First-principles data

Compound & Space group & Case & Theory & Result & experimental value \\
\hline
Sr3P4(110)/CaZrO3(010) & - & - & r2SCAN+rVV10 with HSE06 band edges & E_v(film) - E_v(substrate) 3.06 eV; E_c(film) - E_c(substrate) -1.07 eV & - \\
C12H16F6N2O4V2 & P-1 & - & r2SCAN+rVV10 & principal EFG component V_zz at the N site 2.05 ×10²¹ V/m²; N quadrupolar asymmetry parameter η_Q 0.39; abs(C_Q) for N 1.02 MHz; max. NQR freq. (N) 0.862 MHz; principal EFG component V_zz at the V site -3.14 ×10²¹ V/m²; V quadrupolar asymmetry parameter η_Q 0.19 & - \\
antifluorite Mg2Ge & Fm-3m & - & r2SCAN & density 3.12 g/cm³; decomposition energy ΔE_d (compound minus competing phases) -101 meV atom⁻¹; E_coh 2.79 eV/atom & density 3.08 g/cm³ (antifluorite) \\
La2Zn2In & P4/mbm & neutral In vacancy, 30-atom cell & r2SCAN & density of electronic states g(E) within roughly 0.4 eV on either side of the Fermi level 0.776 states/eV per atom & - \\
CsK2TlCl4 & P2/m & +1.6% biaxial strain in the (001) plane & HISS & volume 35.1 Å3/atom & - \\
K2TlUCl6 & C2/m & - & r2SCAN+U & fully spin-polarised energy range at the top of the valence band 2.59 eV; absolute difference between majority- and minority-spin CBM energies 0.20 eV & - \\
K3O(NO2) & I4cm & - & r2SCAN & maximum thickness-shear-mode (TSM) coupling coefficient k² 0.9 %; maximum effective transverse piezoelectric stress constant of a clamped thin film 0.17 C/m2; largest energy harvesting figure of merit e_31,f²/ε 0.34 GPa & - \\
Na2MgH4 & I41/acd & - & r2SCAN & ΔE(VB1–VB2) 0.19 eV & - \\